Computed values

r²SCAN+rVV10 predicts that calcium imide (I4mm) has a conventional cell volume (6 atoms) of 69.42 Å³.
r²SCAN gives GaRbPo₂ (C2/c) a conventional cell volume (16 atoms) of 665.6 Å³ and a volume per atom of 41.60 Å³.
GGA-PBEsol predicts that Cd3Ga3Sb3Se2S (Cm) (remark: doubtful: it relaxed to a cell whose proportions differ from the given one's by over 8%) has a conventional cell volume (Z = 2) of 665.4 Å³.
r²SCAN predicts that nickel orthotitanate (Cmmm) has a conventional cell volume (Z = 2) of 144.3 Å³ and a volume per atom of 10.31 Å³.
GGA-PBE predicts that CrB-type NiPr has a conventional cell volume of 181.1 Å³ and a number of formula units Z of 4.
LDA gives rock-salt SrS (Fm-3m) a conventional cell volume (Z = 4) of 207.1 Å³.
rVV10 gives zirconium molybdate (C2/m) a conventional cell volume (Z = 2) of 334.4 Å³.
r²SCAN gives MoHfCN (P6̄) a conventional cell volume (12 atoms) of 143.3 Å³.
r²SCAN-L predicts that CdZnMg₂Se₄ (Cm) has a conventional cell volume of 414.6 Å³ and a number of formula units Z of 2.
HSE06+D3(BJ) gives LuY₂F₃Br₆ (C2/m) a conventional cell volume of 654.7 Å³ and a number of atoms in the cell of 24.
r²SCAN predicts that scandium disilicide (I4₁/amd) has a conventional cell volume of 207.2 Å³ and a number of formula units Z of 4.
r²SCAN gives Co₂AsP (P2₁/m) a conventional cell volume of 98.32 Å³ and a number of atoms in the cell of 8.